Compound & Space group & Functional & Result & measured \\
\hline
MnGeF6 & R-3 & r2SCAN+U & E_hull 0.0 meV/atom; ρ 3.94 g/cm^3 & - \\
Na3Cr3TiSe8 & R-3m & r²SCAN & E_hull 10 meV/atom; cohesive energy of the solid 3.71 eV/atom; ρ 4.57 g/cm^3 & - \\
tetragonal Li4MnCl6F & I-4m2, #119 & r2SCAN+U & E_hull 53 meV/atom; ρ 2.01 g/cm^3 & - \\
cubic SrSnO3 & Pm-3m & r²SCAN & E_hull 35 meV/atom; cohesive energy of the solid 5.16 eV/atom; ρ 6.31 g/cm^3; DFT+SOC formation energy -2.442 eV/atom & SrSnO3 (perovskite, Pnma): density = 6.434 g/cm³ (from unit-cell volume) \\
monoclinic Na2BaFeV2O8 & C2/m, #12 & r2SCAN+U & E_hull 0.0 meV/atom; ρ 4.06 g/cm^3 & - \\
monoclinic Tl3Y2SbS6 & C2/m, #12 & r2SCAN+rVV10 & E_hull 11 meV/atom; cohesive energy of the solid 4.37 eV/atom; ρ 5.95 g/cm^3; DFT+SOC formation energy -1.245 eV/atom & - \\
Li4AgI5 & P3m1 & r2SCAN+rVV10 & E_hull 7 meV/atom; cohesive energy of the solid 2.83 eV/atom; ρ 3.92 g/cm^3; DFT+SOC formation energy -1.124 eV/atom & - \\
rhombohedral Ca2LaTaO6 & R-3, #148 & r²SCAN & E_hull 89 meV/atom; cohesive energy of the solid 6.67 eV/atom; ρ 5.70 g/cm^3; DFT+SOC formation energy -3.357 eV/atom & - \\
monoclinic C16H14N2O4Pb & C2/c, #15 & r2SCAN+rVV10 & E_hull 151 meV/atom; cohesive energy of the solid 5.15 eV/atom; ρ 2.27 g/cm^3; DFT+SOC formation energy -0.271 eV/atom & - \\
orthorhombic C2H7N7 & Pnma, #62 & r2SCAN+rVV10 & E_hull 190 meV/atom; cohesive energy of the solid 4.13 eV/atom; ρ 1.40 g/cm^3 & - \\
orthorhombic RbGa3P6O20 & C2221, #20 & r²SCAN & E_hull 0.0 meV/atom; cohesive energy of the solid 5.22 eV/atom; ρ 3.35 g/cm^3 & - \\
monoclinic LiMnBr3 & P21/m, #11 & r2SCAN+U+rVV10 & E_hull 38 meV/atom; ρ 3.99 g/cm^3 & - \\